Computed values

SnSe [P21/m]
functional: r²SCAN+rVV10
ΔE(VB1–VB2): 0.98 eV

Fr2WI6 [Fm-3m]
functional: r²SCAN+U+rVV10
W 5d orbital occupancy per atom: 4.5
band center ε_5d − E_VBM of occupied W states: -2.92 eV
I 5p orbital occupancy per atom: 5.4
band center ε_5p − E_VBM of occupied I states: -1.52 eV

BaAgSi6 [P4/mmm], same cell size and shape as BaAgGa6
functional: r2SCAN meta-GGA
calculated energy band gap: 0.0 eV

gallium monosulfide [R3m], at T = 300 K
functional: r²SCAN+rVV10
third-order force as a percentage of the second-order force for classical thermal displacements: 17
four-phonon percentage of the total scattering rate of heat-carrying phonons: 11
wave-like tunneling share of κL in percent: 0.00

MnGa2 [P4/mmm]
functional: r²SCAN+rVV10
maximum local magnetic moment: 2.47 Bohr magnetons
spontaneous magnetization: 0.00 T
unsigned degree of spin polarisation at EF: 0.00 %
ferromagnetic stabilization energy relative to the lowest competing magnetic order: -29 meV per magnetic atom

Mg4CdS5 [I-4m2], Cd antisite on the S site (Cd_S), 4f site at (0, 0.5, 0.05)
functional: r²SCAN with HSE06 band edges
0–0 transition energy for hole capture starting from charge state +1: 2.20 eV
dFC (hole capture, initial charge state +1): 0.74 eV
emission maximum assuming radiative hole capture by a center of charge +1: 1.46 eV
luminescence band width at room temperature for capture of a hole by the defect with charge +1: 0.48 eV

D019 Mn3Ge
functional: r²SCAN0
formation energy: -0.1 eV/atom

Rb4LaCe3S8 [R-3m], at T = 300 K
functional: r²SCAN+rVV10
phonon frequency below which 50% of the heat is carried: 49 cm^-1
phonon frequency below which 90% of the heat is carried: 99 cm^-1

PrScS3 [Pnma]
functional: HSE06 hybrid DFT
remark: 4f levels left out
calculated energy band gap: 2.9 eV

K4HgSb2 [R-3m]
functional: r²SCAN+rVV10
energy above hull (E_hull): 0.0 meV atom⁻¹
crystal binding energy relative to isolated atoms: 1.98 eV/atom
density: 3.28 g cm⁻³
ΔEf with SOC: -0.556 eV/atom

CuAlGeSe4 [I-4]
functional: r2SCAN meta-GGA
magnitude of the Al quadrupole coupling constant: 0.442 MHz
highest NQR transition frequency for Al: 0.132 MHz
electric field gradient Vzz at Ge: -0.31 ×10²¹ V/m²
asymmetry parameter of the electric field gradient at Ge: 0.00
magnitude of the Ge quadrupole coupling constant: 1.47 MHz
highest NQR transition frequency for Ge: 0.244 MHz

Sc2Pd2Sn (100) [P4/mbm], thickness t = 3.7 Å
functional: HSE06 hybrid DFT
calculated energy band gap: 0.0 eV

NaAg4Br5 [I4/mmm], +1.6% biaxial strain parallel to (001), zero out-of-plane strain
functional: MGGAC
calculated direct gap Eg,dir: 3.093 eV

CaNbO4 [P-1]
functional: r2SCAN meta-GGA
mean Bader atomic volume of calcium: 12.4 Å3
mean Bader atomic volume of niobium: 9.4 Å3
mean Bader atomic volume of oxygen: 15.5 Å3

MnVF4 [P21/c]
functional: r²SCAN+U
C11: 130 GPa
C12: 88.5 GPa
C13: 83.7 GPa
C22: 110 GPa
C23: 84.6 GPa
C33: 156 GPa

Hg3(AsO4)Br [P213]
functional: r2SCAN meta-GGA
Hg 5d orbital occupancy per atom: 9.9
band center ε_5d − E_VBM of occupied Hg states: -5.53 eV
As 4s orbital occupancy per atom: 0.5
band center ε_4s − E_VBM of occupied As states: -8.98 eV
As 4p orbital occupancy per atom: 1.2
band center ε_4p − E_VBM of occupied As states: -4.97 eV

SrLaAsS [R3m]
functional: HSE06 hybrid DFT
calculated energy band gap: 1.3 eV

BaCu2Al [R-3m]
functional: r2SCAN meta-GGA
average volume per atom: 23 Å^3/atom

Mg14GaBi [P-6m2]
functional: r2SCAN meta-GGA
intensity reflection coefficient at 450 nm: 86 %
intensity reflection coefficient at 550 nm: 85 %
intensity reflection coefficient at 633 nm: 85 %
intensity reflection coefficient at 650 nm: 85 %

CrCuAl2 [P4/mmm]
functional: r2SCAN meta-GGA
unscreened free-carrier plasma energy ħω_p: 3.69 eV
lowest unscreened intraband plasma energy over electric-field directions: 3.62 eV
lowest-energy plasmon: 17.54 eV
solar absorptance αs (opaque): 46 %
visible transmittance T_vis at a film thickness of 10 nm: 24 %
width of the hyperbolic frequency range: 0.00 eV

YPd3Si [P4mm]
functional: r2SCAN meta-GGA
remark: metallic, and in good metals electrons carry most of the heat
B/G: 2.82
longitudinal speed of sound: 4.96 km/s
vt: 2.43 km/s
mean acoustic wave velocity: 2.73 km/s
T_Debye: 313 K
lower limit of lattice thermal conductivity: 0.81 W/(m K)

carbon diselenide [Cmce]
functional: rVV10
remark: doubtful: two programs disagree under rVV10
softest optical mode frequency at q = 0 (negative if unstable): 32.50 cm^-1

Rb2Tl2SnCl6 [C2/m]
functional: r²SCAN+rVV10
calculated lowest direct bandgap including spin-orbit interaction: 2.89 eV

(H3O)FeMo2O8·2H2O [P1]
functional: r²SCAN+U+rVV10 shifted to the HSE06 gap
photon energy at which the direct absorption coefficient reaches 1 μm⁻¹: 4.29 eV
calculated absorption onset energy minus bandgap: 0.37 eV
photon energy at which the direct absorption coefficient reaches 10 μm⁻¹: 4.52 eV
linear absorption coefficient (direct transitions, 589 nm): 0.00 per μm
ideal solar cell efficiency η (thickness L = 0.5 μm, direct absorption): 0.0 %